Calculations on cubic AuMgSc2 (Fm-3m) with HSE yield a calculated band gap of 0.00 eV. With r²SCAN, we obtain for orthorhombic BaCoN (Pnma) a calculated band gap of 0.20 eV.